Calculated properties

rhombohedral tantalum(IV) sulfide in R-3m, rhombohedral, +3.6% axial strain in the [11-20] direction | r2SCAN+D3(BJ) | lattice constant c 35.64 Å | density 6.803 g/cm³ | mean distance to the nearest neighbour 2.461 Å | shortest distance from S to its first shell of neighbours 2.461 Å | longest distance from S to its first shell of neighbours 2.480 Å | mean transverse strain -0.712 %; vs observed: unstrained TaS2 (6R, R-3m): a = 3.335, c = 35.85 Å; unstrained TaS2 (trigonal): density 7.1 g/cm³ (powder, pyknometric)
tetragonal silicon in P43212, tetragonal | GFN1-xTB (tight binding) | elastic constant C44 40.78 GPa | Poisson's ratio (Hill average) 0.243 | Vickers hardness (empirical estimate) 6.115 GPa | longitudinal speed of sound in a polycrystal 7.194 km/s | transverse speed of sound in a polycrystal 4.190 km/s | elastic Debye temperature 508.0 K; vs observed: Si (Fd-3m): longitudinal speed of sound 9.04 km/s, Debye temperature 640 K; Si (cubic, Fd-3m): Knoop hardness 1150 kgf/mm² (298 K), transverse speed of sound 5.3 km/s; Si (diamond, Fd-3m): Poisson's ratio 0.27 (single crystal, 300 K)
tetragonal Ti3Mo2Cu in P4/mmm, tetragonal | EAM (force field) (remark: without LO-TO splitting) | highest zone-center phonon frequency 251 cm-1
orthorhombic HfNb2C2 in Immm, orthorhombic, neutral hafnium vacancy, Hf-rich limit | r²SCAN | unrelaxed formation energy 6.28 eV | change of net moment 0.0 μB
triclinic barium zinc pyrophosphate in P-1, triclinic | HSE | lattice constant a 5.328 Å | lattice constant b 7.506 Å | lattice constant c 7.604 Å | cell angle α 102.76 degrees | cell angle β 93.07 degrees | cell angle γ 94.14 degrees
monoclinic Ni4ZnGa in C2/m, monoclinic | r²SCAN | mean Bader basin volume (Ni) 11.4 Å³ | mean Bader basin volume (Zn) 10.9 Å³ | mean Bader basin volume (Ga) 11.3 Å³
orthorhombic Mo4ZnSnB4 in C222, orthorhombic | r²SCAN | formation energy -0.3 eV/atom
β-tellurium trioxide, +1.6% axial strain in the [0001] direction | evGW@r2SCAN | theoretical smallest direct gap 3.882 eV
RhPS in P213 | r²SCAN | electrons per atom (filled shells, Rh 4d) 8.1 | band centre from the valence band top (filled shells, Rh 4d) -2.66 eV | electrons per atom (filled shells, P 3p) 3.3 | band centre from the valence band top (filled shells, P 3p) -3.68 eV | electrons per atom (filled shells, S 3p) 4.4 | band centre from the valence band top (filled shells, S 3p) -4.18 eV
tetragonal Hg2CdZnS4 in I-42m, tetragonal | HSE06 with spin–orbit coupling | undoped carriers of each sign (900 K) 6.1e+15 per cm³
orthorhombic CoRhBi2 in Pmm2, orthorhombic | vdW-DF-cx | volume 22 Å³/atom
MgMoN2 in P63/mmc | GGA-PBEsol | hole mass (harmonic mean over directions) 0.408 m_e
rhombohedral KScSeTe in R3m, rhombohedral, neutral tellurium antisite on the selenium site, 28-atom supercell, elemental reference states | r²SCAN | formation energy 0.8 eV
TiNi2Al5, film, in (100) orientation,, thickness: approx. 8 Å, indexing: ordered cell, substitution: Pt for outermost Al | GGA-PBEsol | work function 4.8 eV
tetragonal Rb7O2Cl3 in I4/mmm, tetragonal | r2SCAN+rVV10 | energy above hull 51 meV/atom | cohesive energy 2.95 eV/atom | density 3.16 g/cm³
cubic TiWMn2 in Fm-3m, cubic | r²SCAN | interband ε2 (3 eV) 35 | interband ε2 (5 eV) 17
monoclinic Y6In2GaP3 in C2/m, monoclinic | HSE | bulk modulus 65 GPa
orthorhombic Tl2SrCuBr5 in Cmc21, orthorhombic | r2SCAN+rVV10 | band centre from the valence band top (filled shells, Br 4p) -3.14 eV
triclinic LaFeGe2 in P-1, triclinic | r²SCAN (remark: metallic, and in good metals electrons carry most of the heat) | bulk over shear modulus 1.99 | longitudinal sound speed 4.51 km/s | transverse sound speed 2.47 km/s | mean sound speed 2.76 km/s | Debye temperature 301 K | minimum lattice thermal conductivity 0.71 W/(m K)
NaZnCrO4 in I-4 | r2SCAN+U | energy above hull 121 meV/atom | density 3.21 g/cm³
hexagonal Nb3S4 in P63/m, hexagonal | r²SCAN | resistivity rise at 300 K 0.37 % per K | resistivity at 77 K 57 μΩ cm | resistivity of 8nm wire along best of three axes at 300 K 180 μΩ cm | current weighted mean free path at 300 K 1.3 nm | Drude lifetime at 300 K 4.4 fs | electronic thermal conductivity by Wiedemann Franz at 300 K 1.9 W/(m K)
V4O3F9 in C2 | r2SCAN+U (remark: has imaginary modes; without LO-TO splitting) | highest zone-center phonon frequency 860 cm-1
tetragonal RuSn2 in P4/mmm, tetragonal | GGA-PBEsol | bulk modulus 112 GPa
trigonal Ti2W7 in P-3m1, trigonal, +3.6% axial strain in the [1-100] direction | MACE-MPA-0 (machine-learned potential) | volume 16 Å³/atom
orthorhombic Y3CTe2 in Immm, orthorhombic | r2SCAN+rVV10 | daylight through a 10 nm film 43 % | width of hyperbolic range 0.29 eV | mean interband ε2 from 800 to 2500 nm 1.7
monoclinic LaN2 in C2/c, monoclinic | WC (remark: doubtful: it includes the strain energy of another functional's geometry) | formation energy -1.2 eV/atom
CaLaInSn in Amm2 | r2SCAN+SOC | density of states within about 0.2 eV of the Fermi level 0.538 states/eV per atom | mean Fermi velocity 3.257 10⁵ m/s
triclinic Cu2BiAlOSe3 in P1, triclinic | GGA-PBEsol (remark: doubtful: it relaxed to a cell whose proportions differ from the given one's by over 8%) | theoretical band gap 0.2 eV
TaW4Mo in P21/m, (001) surface, 15.5 Å film | GGA-PBEsol | work function 4.0 eV
orthorhombic Na2InSnCl5 in Cmc21, orthorhombic | r2SCAN+rVV10 | energy above hull 104 meV/atom | cohesive energy 3.16 eV/atom | density 3.05 g/cm³ | formation energy with spin-orbit coupling -1.498 eV/atom
tetragonal GaAl2N3 in I4/mmm, tetragonal, pressurized to 20 GPa | r²SCAN | lattice constant a 2.838 Å | lattice constant c 12.05 Å | density 5.668 g/cm³ | mean distance to the nearest neighbour 1.978 Å | shortest distance from N to its first shell of neighbours 1.963 Å | longest distance from N to its first shell of neighbours 2.042 Å
monoclinic Cs3Rb2US6 in C2/m, monoclinic | r2SCAN+rVV10 | field gradient Vzz (Rb) 5.43 ×10²¹ V/m² | field gradient's asymmetry (Rb) 0.32 | quadrupole coupling size (Rb) 17.5 MHz | highest NQR line (Rb) 8.91 MHz